PtY$_{2}$Si (space group No. 38) by HSE06 -> computed E$_{g}$ 0.00 eV
C$_{12}$H$_{14}$Cl$_{2}$N$_{2}$OS (space group No. 2) by HSE06 -> computed E$_{g}$ 3.85 eV
Ga5P4Sb (space group R3m), on the lattice of In5P4Sb by HSE06 -> computed E$_{g}$ 0.00 eV
AlAgSiTe$_{4}$ (space group No. 82) by HSE06 -> computed E$_{g}$ 1.79 eV
ReO3-type ScF$_{3}$ by EV93 -> computed E$_{g}$ 6.46 eV
Ti$_{2}$N (space group No. 194) by HSE06 -> computed E$_{g}$ 0.00 eV
C$_{9}$H$_{6}$N$_{2}$OS$_{2}$ (space group No. 2) by HSE06 -> computed E$_{g}$ 2.55 eV
SrAgO2 (space group P4/mmm) by BEEF-vdW -> computed E$_{g}$ 0.00 eV
Ag$_{2}$AsPN$_{4}$ (space group No. 82) by vdW-DF3-opt1 -> computed E$_{g}$ 1.15 eV
TiAl3-type InPd$_{3}$ by vdW-DF2 -> computed E$_{g}$ 0.00 eV
BaTe$_{3}$ (space group No. 113) by HSE06 -> computed E$_{g}$ 1.50 eV
Ti$_{3}$Cd$_{2}$O$_{8}$ (space group No. 12) by HSE06 -> computed E$_{g}$ 4.12 eV
NbSb$_{3}$P$_{6}$O$_{24}$ (space group No. 146) by HSE06 -> computed E$_{g}$ 2.62 eV
ZnPd$_{4}$Sr$_{2}$Ge$_{3}$ (space group No. 115) by OFR2 -> computed E$_{g}$ 0.00 eV
Zn$_{5}$Ta$_{4}$ (space group No. 139) by r2SCAN -> computed E$_{g}$ 0.00 eV
MnLiRb$_{2}$H$_{6}$ (space group No. 164) by evGW0@r²SCAN (remark: doubtful) -> computed E$_{g}$ 3.00 eV
Ca$_{3}$Ge$_{0.762}$Pb$_{0.238}$O (space group No. 221), random alloy by HSE06 -> computed E$_{g}$ 0.46 eV
RuAs$_{4}$ (space group No. 14) by HSE06 -> computed E$_{g}$ 0.98 eV
Bi$_{2}$Sr$_{2}$O$_{2}$Se$_{3}$ (space group No. 12) by HSE06 -> computed E$_{g}$ 1.69 eV
SnCo$_{2}$Zr$_{2}$ (space group No. 127), +3% axial strain in the [001] direction by TPSS -> computed E$_{g}$ 0.00 eV
MgSiS$_{3}$ (space group No. 11) by HSE06 -> computed E$_{g}$ 3.01 eV
Sn$_{3}$AlPt$_{4}$La$_{2}$ (space group No. 115) by r2SCAN -> computed E$_{g}$ 0.00 eV
TiZrHfTeS$_{5}$ (space group No. 1) by r²SCAN+D3(BJ) -> computed E$_{g}$ 0.56 eV
Cu$_{3}$ThLaBaSb$_{4}$ (space group No. 9) by r²SCAN+rVV10 -> computed E$_{g}$ 0.51 eV